Computed values

cinnabar HgTe in P3121, temperature: 300 by Boltzmann equation in r²SCAN+rVV10 -> mean width of the phonons, as a share of their frequency, at 300 K by the Boltzmann equation in r2SCAN 9.13 %
Ag4TeS5 in I4/m by Boltzmann equation in r²SCAN+rVV10 -> mean width of the phonons, as a share of their frequency, at 300 K by the Boltzmann equation in r2SCAN 11.10 %
CaSr3O4 in #221 by Boltzmann equation in r²SCAN -> mean width of the phonons, as a share of their frequency, at 300 K by the Boltzmann equation in r2SCAN 22.40 %
Sr2Cs6Si2S8IBr in #4, temperature: 300 by Boltzmann equation in r²SCAN -> mean width of the phonons, as a share of their frequency, at 300 K by the Boltzmann equation in r2SCAN 8.40 %
Y5Fe2Ni in P3m1, temperature: 300 by Boltzmann equation in r²SCAN+rVV10 -> mean width of the phonons, as a share of their frequency, at 300 K by the Boltzmann equation in r2SCAN 13.50 %